[r²SCAN] ThV2Si2C (P4/mmm): Th 6d orbital occupancy per atom = 2.8, Th 5f orbital occupancy per atom = 0.6, occupied Th 5f band centre relative to EF = -1.85 eV, V 3d orbital occupancy per atom = 3.9, occupied V 3d band centre relative to EF = -2.34 eV, Si 3p orbital occupancy per atom = 2.8
[r²SCAN] MgInAlF6 (P312): In 5s orbital occupancy per atom = 1.9, indium 5s band centre (filled states only, valence band top at zero) = -0.79 eV, In 5p orbital occupancy per atom = 0.3, indium 5p band centre (filled states only, valence band top at zero) = -4.52 eV, Al 3p orbital occupancy per atom = 0.5, aluminum 3p band centre (filled states only, valence band top at zero) = -5.53 eV
[r²SCAN] Fe2TaGe (Fm-3m): Fe 3d orbital occupancy per atom = 7.0, occupied Fe 3d band centre relative to EF = -2.22 eV, Ta 5d orbital occupancy per atom = 4.1, occupied Ta 5d band centre relative to EF = -3.34 eV, Ge 4s orbital occupancy per atom = 1.3, occupied Ge 4s band centre relative to EF = -10.51 eV
[r²SCAN] Pd12CuSn3 (P4/mmm): Sn 5p orbital occupancy per atom = 2.4, occupied Sn 5p band centre relative to EF = -4.25 eV
[r2SCAN+rVV10] Sb3TeS6 (P21/m): S 3p orbital occupancy per atom = 4.6, occupied S 3p band centre relative to EF = -3.80 eV
[r2SCAN+rVV10] Rb2SnTe5 (I4/mcm): Rb 4p orbital occupancy per atom = 6.0, rubidium 4p band centre (filled states only, valence band top at zero) = -11.17 eV, Sn 5s orbital occupancy per atom = 1.4, tin 5s band centre (filled states only, valence band top at zero) = -7.73 eV, Sn 5p orbital occupancy per atom = 2.3, Te 5s orbital occupancy per atom = 1.9
[r2SCAN+rVV10] C8H8CdN4S2 (C2/c): H 1s orbital occupancy per atom = 0.6, hydrogen 1s band centre (filled states only, valence band top at zero) = -6.62 eV, S 3p orbital occupancy per atom = 4.4, sulfur 3p band centre (filled states only, valence band top at zero) = -2.47 eV
[r2SCAN+rVV10] InBrCl2 (P-1): In 5s orbital occupancy per atom = 0.8, indium 5s band centre (filled states only, valence band top at zero) = -5.61 eV, In 5p orbital occupancy per atom = 1.4, Br 4p orbital occupancy per atom = 5.3, bromine 4p band centre (filled states only, valence band top at zero) = -1.01 eV, Cl 3p orbital occupancy per atom = 5.4